| Formula | Symmetry | Functional | Result |
|---|---|---|---|
| HfWSiPd | Pmmm | DFT (r2SCAN) | unit cell volume (Z = 1) 63.28 Å³; volume per atom 15.82 Å³ |
| YAlSi | Cmcm | DFT (r2SCAN) | unit cell volume (Z = 4) 235.3 Å³ |
| CoIr | R-3m | DFT (r2SCAN) | unit cell volume (hexagonal axes, Z = 6) 153.8 Å³; volume per atom 12.82 Å³ |
| Cs3AcV2O8 | P-3m1 | DFT (r2SCAN) | cell volume V (Z = 1) 291.8 Å³ |